Computed values

DFT-r2SCAN gives CuMg₂InS₄ in #121 a temperature coefficient of the valence band edge at 300 K (fixed lattice) of 0.22 meV/K, a shift of the valence band top due to zero-point vibrations in a fixed cell of 69 meV and a valence band edge shift at 300 K (fixed lattice) of 112 meV.
a learned potential predicts that amorphous As43Sb9Se48 has a ρ_mass of 4.469 g/cm³, a number density of atoms of 33.192 atoms/nm³ and a ⟨r⟩ of 2.543.
r²SCAN+rVV10 predicts that Cs₃Ag₂HgCl₉ in #164 has a bandwidth of hyperbolic dispersion of 0.00 eV and an avg. Im ε_inter for λ from 800 to 2500 nm of 4.6.
r²SCAN+rVV10 predicts that magnesium germanium phosphide (110)/RbDyO₂(101̄1) has a W_sep of 1.15 J m⁻², a shortest interatomic distance across the interface of 1.73 Å and an interface dipole potential step ΔV of 4.58 eV.
r²SCAN+U gives Ba₂FeRhO₆ in #225 a reflectance trough wavelength of 530 nm and a dip reflectance of 15 %.
DFT-r2SCAN predicts that BaCaGaGeN in #11 has a Ba 5d partial density of states at the Fermi level per eV per Ba atom of 0.029, a Ca 3d partial density of states at the Fermi level per eV per Ca atom of 0.008, a Ga 4s partial density of states at the Fermi level per eV per Ga atom of 0.00, a Ga 4p partial density of states at the Fermi level per eV per Ga atom of 0.021, a Ge 4s partial density of states at the Fermi level per eV per Ge atom of 0.00 and a Ge 4p partial density of states at the Fermi level per eV per Ge atom of 0.014.
DFT-r2SCAN predicts that YNiPd2Ga4 in R-3m has an elastic constant C11 of 203 GPa, an elastic constant C12 of 114 GPa, an elastic constant C13 of 71.5 GPa, an elastic constant C33 of 149 GPa, an elastic constant C44 of 37.6 GPa and an elastic constant C14 of -26.8 GPa.
DFT-r2SCAN predicts that Si₄GeSn₃ in #160 (+2% biaxial strain parallel to (0001), zero out-of-plane strain) has a nearest-neighbor distance averaged over all atoms of 2.525 Å, a minimum first-shell distance around Sn of 2.594 Å and a longest Sn bond length in the first coordination shell of 2.734 Å.